First-principles data

SrSe2O5 (P-1), (100) surface, ending in O over O and 2 Se, from the bulk band edges | r2SCAN | E_vac − E_CBM 3.07 eV
Ti2NbGa (Cmcm) | r2SCAN | mean atomic volume 16.4 Å3/atom
Y5Co2Ir (I4/mcm) | r2SCAN | EFG Vzz (Co) 5.72 ×10²¹ V/m² | absolute value of the nuclear quadrupole coupling constant of cobalt 58.1 MHz | highest-frequency Co NQR line 12.4 MHz
Hf4N4At3Br (Fmm2) | HSE06+D3(BJ) | calculated bandgap energy 2.09 eV